Computed values

At the r²SCAN+SOC level, the point defect V_Pd^0 in orthorhombic zirconium palladium silicide Zr2PdSi2 [Immm] (supercell size: 35 atoms, reference: pure elements) (remark: doubtful: it includes the strain energy of another functional's geometry) shows an E_form of 2.6 eV.
At the DFT (PBEsol) level, tetragonal intermetallic RhCo2Pt [I-4m2] shows a bulk elastic modulus of 231 GPa.
According to r2SCAN meta-GGA, tetragonal iron nickel silicide Fe2NiSi [P4/mmm] has an elastic constant C33 of 309.3 GPa, an elastic constant C44 of 81.63 GPa and a maximum site-projected spin moment of 2.584 μ_B.
According to G₀W₀@HSE06 with spin-orbit coupling, Sr6Sn2NF [Fm-3m] has an E_inv (G0W0, negative for inverted bands) of 0.45 eV, a G0W0 class margin of 0.45 eV and a lasting inversion energy from one-shot GW of 0.45 eV.
According to evGW0 from r²SCAN, monoclinic calcium aluminum phosphide Ca3Al2P4 [C2/c] has an evGW0 direct band gap of 2.47 eV.
According to r²SCAN+U, DyCrTeO6 [P-31c] (at 600 K) has a median mean free path of heat-carrying phonons of 22 nm, a median group velocity of heat-carrying phonons of 2.9 km/s and a median τph (heat carriers) of 7.4 ps.
According to r²SCAN+U, monoclinic indium chromium oxide In2Cr3O8 [C2/m] has a Drude plasma energy ħΩ_p of 0.54 eV, an RMS Fermi velocity of 0.65 ×10⁵ m/s, a ρλ of 115 ×10⁻¹⁶ Ω m², an ωp,min of 0.37 eV, an ωp,max of 0.72 eV and a ρλ along the most favorable axis of 72.4 ×10⁻¹⁶ Ω m².
According to r²SCAN+rVV10, cubic FeC4PH12Br4 [F-43m] has a stiffness matrix element C11 of 16.2 GPa, a stiffness matrix element C12 of 5.0 GPa and a stiffness matrix element C44 of 4.7 GPa.
At the DFT (PBEsol) level, the point defect V_Rh^0 in tetragonal intermetallic YScRhPt [P4mm] (supercell size: 32 atoms, reference: pure elements) shows an E_form of 1.7 eV.
According to r2SCAN meta-GGA, monoclinic intermetallic Ca2Ga3Al2 [C2/m] has a reflectance at a wavelength of 450 nm of 61 %, a reflectance at a wavelength of 550 nm of 62 %, a reflectance at a wavelength of 633 nm of 62 % and a reflectance at a wavelength of 650 nm of 63 %.
At the r2SCAN meta-GGA level, trigonal intermetallic Sc2Pd3Ga [P-3m1] shows an occupation n_4p per Ga atom of 2.5 and a barycentre of the filled part of the Ga 4p band referenced to the Fermi energy of -3.08 eV.
At the r2SCAN meta-GGA level, tetragonal ordered ScZrSb0.5As0.5 [I4mm] shows a Drude plasma energy ħΩ_p of 3.40 eV, an RMS Fermi velocity of 3.11 ×10⁵ m/s, a ρλ of 14.9 ×10⁻¹⁶ Ω m², an ωp,min of 2.38 eV, an ωp,max of 3.81 eV and a ρλ along the most favorable axis of 11.8 ×10⁻¹⁶ Ω m².
According to r2SCAN meta-GGA, a neutral Al vacancy in Sr3Al2Si2 [Immm] (Al-rich) has an unrelaxed E_form of 2.03 eV.
At the r2SCAN meta-GGA level, tetragonal intermetallic Ca2Ag4Zn3Ga [P-4m2] shows an occupation n_4p per Ga atom of 3.0 and a barycentre of the filled part of the Ga 4p band referenced to the Fermi energy of -2.63 eV.
According to r²SCAN+rVV10, monoclinic potassium copper uranium selenide KCuUSe4 [P21/m] has a DOS at the Fermi level (SOC included) of 0.25 per eV per atom.
At the r2SCAN meta-GGA level, Ba2Sc2O5 [Pbam] shows an electron band mass of 1.10 m_e.
At the r²SCAN+rVV10 level, Ccce AuSn4(010)/Fm-3m YSe(100) shows a work of separation of 1.36 J m⁻², a shortest interfacial contact distance of 3.06 Å and a contact potential difference Φ(AuSn4) − Φ(YSe) of 1.53 eV.
According to r2SCAN meta-GGA, Ag2ZnGeS2Se2 [Fmm2] (remark: doubtful) has a hole effective mass mh* harmonically averaged over directions of 0.243 m_e.
According to r²SCAN+rVV10, amorphous Ta62Hf17Ge11Si10 oxide (remark: a learned potential made the glass) has a specific heat capacity in the harmonic approximation at 500 K of 0.377 J g⁻¹ K⁻¹ and a specific heat capacity in the harmonic approximation at 600 K of 0.392 J g⁻¹ K⁻¹.
According to LDA+U, PbMnBr2I2 [C2/m] (on the lattice of PbCdBr2I2) has a maximum site-projected spin moment of 4.543 μ_B.
According to r2SCAN meta-GGA, Pd6In5Sn [Cmmm] has a N(EF) of 0.32 per eV per atom.
At the HSE06 hybrid DFT level, the point defect Al_Si in clinoenstatite (magnesium metasilicate) (reduced coordinates (0.05, 0.16, 0.82), position 4e) shows a (−/0) defect level above the top of the valence band of 1.35 eV and a (−/0) defect level below the bottom of the conduction band of 5.39 eV.
At the r2SCAN meta-GGA level, trigonal strontium manganese copper arsenide Sr3Mn2Cu2As4 [P-3m1] shows a Curie–Weiss temperature of -1540 K.
According to r2SCAN meta-GGA, the (111) surface of Rb2TaCl6 [Fm-3m] (17.2 Å film) has a D(E) averaged from about 0.2 eV below to about 0.2 eV above EF of 1.138 states/eV per atom.